Computed values

Task: estimate the r2SCAN+rVV10 result for strontium aluminum arsenide (SrAlAs) in Pnma.
Answer: average partial charge on strontium by Bader partitioning 1.40 e, average partial charge on aluminum by Bader partitioning 0.63 e and average partial charge on arsenic by Bader partitioning -2.03 e

Q: What does GGA-PBEsol give for the Zn_Ta defect in M-type gadolinium orthotantalate in C2/c (1 out of 8)?
A: The computed largest spacing between adjacent energy levels near the Fermi level is 3.095 eV and the computed gap between the highest occupied and lowest unoccupied levels is 0.000 eV.